DFT results

Within DFT (r2SCAN), PbBO2F (P2_1) is found to have a low-frequency dielectric constant of 22.

Within PBE+D4, B2AsSb (P-4m2) (biaxial ε∥ = +2.4%, (001) plane) is found to have a lowest zone-centre optic mode frequency (negative when imaginary) of 154.8 cm^-1.

Ca3S2Br2 (R-3m) was studied in r2SCAN+rVV10, where its magnetic moment per atom equals 0.0 Bohr magnetons per atom.

CsKNaSb (P-6m2) was studied in DFT (PBE), where its crystallographic density Dx equals 2.30 g/cm³, its energy relative to competing phases equals 98 meV per atom and its cohesive energy of the solid equals 1.67 eV per atom.